{"compound": "monoclinic HfO2", "space_group": "P21/c", "system": "S on O's site next to Ta on Hf's site", "method": "PBE0", "remark": "S_O–Ta_Hf(+5) may not be converged; the host may rearrange around S_O–Ta_Hf(+5); a level of S_O–Ta_Hf may be missing", "Eb ((S_O-Ta_Hf)[+5] from S_O[+4] + Ta_Hf[+1], isolated defects minus complex) [eV]": -0.75}
{"compound": "O1 Zn1", "system": "S-vacancy pair (SO–VZn)", "method": "PBE0", "remark": "S_O–v_Zn can rearrange into a lower defect", "Eb ((S_O-V_Zn)[+1] from S_O[0] + V_Zn[+1], isolated defects minus complex) [eV]": 2.93, "Eb ((S_O-V_Zn)[0] from S_O[0] + V_Zn[0], isolated defects minus complex) [eV]": 2.22, "Eb ((S_O-V_Zn)[−2] from S_O[0] + V_Zn[−2], isolated defects minus complex) [eV]": 0.69}
{"compound": "α-quartz SiO2", "system": "vacancy-H pair (V_Si–H_i)", "method": "HSE06 hybrid DFT", "remark": "v_Si–H_i(-1) may not be converged", "Eb (Fermi level in the middle of the gap, isolated defects minus complex) [eV]": 3.88}
{"compound": "HfSiO4", "space_group": "I41/amd", "system": "Al on Si's site next to P on Si's site", "method": "HSE06 hybrid DFT", "remark": "Al_Si–P_Si(-4) has rearranged away from the named sites; some electrons of Al_Si–P_Si(-4) may be the host's own; some electrons of P_Si(-3) may be the host's own", "Eb ((Al_Si-P_Si)[−4] from Al_Si[−1] + P_Si[−3], isolated defects minus complex) [eV]": -0.70}
{"compound": "β-Ga2O3", "space_group": "C2/m", "system": "H-O pair (H_i–O_i)", "method": "PBE0", "Eb ((H_i-O_i)[+2] from H_i[+1] + O_i[+1], isolated defects minus complex) [eV]": -0.24, "Eb ((H_i-O_i)[+1] from H_i[+1] + O_i[0], isolated defects minus complex) [eV]": 0.32, "Eb ((H_i-O_i)[−1] from H_i[+1] + O_i[−2], isolated defects minus complex) [eV]": 1.80}
{"compound": "rutile SnO2", "space_group": "P42/mnm", "system": "N on O's site next to interstitial H", "method": "HSE06 hybrid DFT", "Eb (Fermi level in the middle of the gap, isolated defects minus complex) [eV]": 0.88, "Eb (Fermi level at the conduction band minimum, isolated defects minus complex) [eV]": 1.94, "Eb (neutral pair from neutral constituents, isolated defects minus complex) [eV]": 2.30}
{"compound": "Ga1 In1 O4 Zn1", "space_group": "P2/m", "system": "N-vacancy pair (NO–VZn), ordered alloy structure", "method": "HSE06 hybrid DFT", "remark": "N_O–v_Zn(+2) can rearrange into a lower defect; the host may rearrange around N_O–v_Zn(+2); N_O–v_Zn can rearrange into a lower defect; N_O(+4) may not be converged", "Eb ((N_O-V_Zn)[+2] from N_O[+4] + V_Zn[−2], isolated defects minus complex) [eV]": 4.58}
{"compound": "zinc-blende Si0.5Ge0.5", "system": "B-B pair (BSi–BSi), ordered alloy structure", "method": "HSE06 hybrid DFT", "remark": "B_Si–B_Si(-2) can rearrange into a lower defect; B_Si(-1) can rearrange into a lower defect", "Eb (Fermi level at the valence band maximum, isolated defects minus complex) [eV]": -0.39, "Eb (Fermi level in the middle of the gap, isolated defects minus complex) [eV]": -0.39, "Eb (Fermi level at the conduction band minimum, isolated defects minus complex) [eV]": -0.39, "Eb (neutral pair from neutral constituents, isolated defects minus complex) [eV]": -0.39}
{"compound": "HfZrO4", "space_group": "Pc", "system": "Ga on Hf's site next to Y on Zr's site, an ordered alloy", "method": "r2SCAN meta-GGA", "remark": "Ga_Hf–Y_Zr(-4) can rearrange into a lower defect; some electrons of Ga_Hf–Y_Zr(-4) may be the host's own; the host may rearrange around Ga_Hf–Y_Zr(-4); some electrons of Ga_Hf(-3) may be the host's own; the host may rearrange around Ga_Hf(-3)", "Eb ((Ga_Hf-Y_Zr)[−4] from Ga_Hf[−3] + Y_Zr[−1], isolated defects minus complex) [eV]": -0.37}
{"compound": "Al1 N1", "system": "Ga-O pair (GaAl–ON)", "method": "HSE06 hybrid DFT", "Eb (Fermi level at the valence band maximum, isolated defects minus complex) [eV]": 0.00, "Eb (Fermi level in the middle of the gap, isolated defects minus complex) [eV]": 0.00, "Eb (Fermi level at the conduction band minimum, isolated defects minus complex) [eV]": 1.16, "Eb (neutral pair from neutral constituents, isolated defects minus complex) [eV]": 0.60}
{"compound": "Ga1 N1", "system": "Ge-Sc pair (GeGa–ScGa)", "method": "r2SCAN meta-GGA", "Eb ((Ge_Ga-Sc_Ga)[+1] from Ge_Ga[+1] + Sc_Ga[0], isolated defects minus complex) [eV]": 0.03}
{"compound": "rutile GeO2", "system": "Al-Al pair (AlGe–AlGe)", "method": "PBE0", "Eb ((Al_Ge-Al_Ge)[0] from Al_Ge[0] + Al_Ge[0], isolated defects minus complex) [eV]": 0.26, "Eb ((Al_Ge-Al_Ge)[−1] from Al_Ge[−1] + Al_Ge[0], isolated defects minus complex) [eV]": 0.25, "Eb ((Al_Ge-Al_Ge)[−2] from Al_Ge[−1] + Al_Ge[−1], isolated defects minus complex) [eV]": -0.37}